Calculations on Co$_4$NiCu (space group No. 174) with PBEsol+DMFT yield an electronic heat capacity coefficient γ of 137.76 mJ/(mol K²).
With PBEsol+DMFT, we obtain for Ti$_3$Co$_2$Li$_3$ (space group No. 189) an electronic heat capacity coefficient γ of 14.504 mJ/(mol K²).
With PBEsol+DMFT, we obtain for Zr$_4$NiGaN$_2$ (space group No. 187) (+0.75% biaxial strain in the (0001) plane) an electronic heat capacity coefficient γ of 18.848 mJ/(mol K²).
With PBEsol+DMFT, we obtain for PtNi7 (space group P-6m2) an electronic heat capacity coefficient γ of 138.08 mJ/(mol K²).